DFT results

VWCr14 (Cmmm) | r²SCAN | Js 0.011 T | spin polarization at EF -32 %
monoclinic Ni2RhCu3 (P21/m) | r²SCAN | Js 0.30 T | spin polarization at EF -56 %
tetragonal YSc2AuN (P4/mmm) | r²SCAN | Js 0.12 T | spin polarization at EF -6 %
spinel MnV2O4 | r²SCAN (remark: the magnetic order is undecided) | Js 0.46 T; vs experiment: saturation moment per atom = 0.293 μB (spinel, 4 K)
orthorhombic TaFeNiRh (Pmmm) | r²SCAN | Js 0.41 T | spin polarization at EF -88 %
monoclinic La2CuSn (P21/m) | r²SCAN | Js 0.095 T | spin polarization at EF 32 %
tetragonal MnCuZn6 (P4/mmm) | r²SCAN | Js 0.37 T | spin polarization at EF -22 %
Ba4Al5 (P63/mmc) | r²SCAN | Js 0.034 T | spin polarization at EF -25 %
rhombohedral TlPu3Br8 (R-3m) | r2SCAN+rVV10 | Js 0.40 T | spin polarization at EF 100 %
InV2O5 (Cmcm) | r²SCAN | Js 0.36 T | spin polarization at EF 100 %
V5Te8 (P-3m1) | r2SCAN+rVV10 | Js 0.33 T | spin polarization at EF 84 %
monoclinic Mg2NiIrO6 (P21/c) | r2SCAN+U | Js 0.12 T
cubic CrCu4Sn (F-43m) | r²SCAN | Js 0.56 T | spin polarization at EF 74 %
monoclinic Mg2V(PO4)(P2O7) (P21/c) | r2SCAN+U | Js 0.12 T
orthorhombic Sc3CuAl3 (Imm2) | r²SCAN | Js 0.067 T | spin polarization at EF 16 %
monoclinic ordered Sr1.5Ca0.5Cu (C2/m) | r²SCAN | Js 0.015 T | spin polarization at EF 2 %
trigonal NaYPuCl6 (P-31c) | r2SCAN+U | Js 0.27 T
monoclinic FeO (C2/c) | r2SCAN+U | Js 0.00 T | E(lowest non-FM order) − E(FM) -26 meV per magnetic atom
tetragonal VMn2Al3 (P4mm) | r²SCAN | Js 0.33 T | spin polarization at EF 11 %
tetragonal CrSnGeO6 (P42nm) | r2SCAN+U | Js 0.25 T
Ba2PdScO6 (Fm-3m) | r²SCAN | Js 0.086 T | spin polarization at EF -98 %
Tutton salt Rb2Mn(SO4)2·6H2O | r2SCAN+U | Js 0.17 T
trigonal LiInNpCl6 (P-31c) | r2SCAN+rVV10 | Js 0.13 T
Ni9In2Sn (P4/mmm) | r²SCAN | Js 0.16 T | spin polarization at EF -69 %